First-principles data

[r2SCAN+rVV10 with HSE06 band edges] Sr3SnAs4 in No. 62, substitutional N on the As site (N_As), 4c site at fractional coordinates (0.18, 0.25, 0.79), growth optimized for forming this defect: formation energy with Fermi level in mid gap = 1.57 eV